According to HSE06, Ge1 N8 Si4 Zr1 (space group No. 82) has a unit cell volume (28 atoms) of 298.7 Å³.
According to PBEsol, Cr1 Cu1 Pt6 (space group No. 225) has a unit cell volume (32 atoms) of 455.4 Å³.
According to PBE+U, Fe1 Pb4 S14 Sb6 (space group No. 14) (remark: it relaxed far from the starting structure) has a unit cell volume (50 atoms) of 1282 Å³.
According to r²SCAN+D4, Ga3 Pt1 Te1 (space group No. 166) has a unit cell volume (hexagonal axes, Z = 6) of 661.2 Å³.
At the PBEsol level, Cu1 Na1 S1 (space group No. 63) shows a volume of the unit cell (Z = 4) of 210.9 Å³.
At the r²SCAN level, Hf1 N8 Sc5 Ti2 (space group No. 10) shows a volume of the unit cell (Z = 2) of 347.8 Å³ and a volume per atom of 10.87 Å³.
At the HSE06 level, Sn1 Ti2 (space group No. 194) shows a cell volume of 107.5 Å³, a number of formula units Z of 2 and a volume per atom of 17.92 Å³.
At the r²SCAN+rVV10 level, Pt1 S3 Se7 Sn4 (space group No. 8) shows a unit cell volume of 736.7 Å³, a number of atoms in the cell of 30 and a volume per atom of 24.56 Å³.
According to PBEsol, Ag6 La5 Sr1 (space group No. 65) has a unit-cell volume of 640.7 Å³ and a number of atoms in the cell of 24.
At the r²SCAN level, Co1 Nb1 (space group No. 62) shows a unit cell volume (16 atoms) of 222.2 Å³.
At the r²SCAN+rVV10 level, C15H17N3O4 (space group P-1) shows a volume of the unit cell of 704.3 Å³ and a number of atoms in the cell of 78.
At the vdW-DF-cx level, As2 Br1 Cl1 Mg2 S4 (space group No. 8) shows a volume of the unit cell of 424.0 Å³ and a number of formula units Z of 2.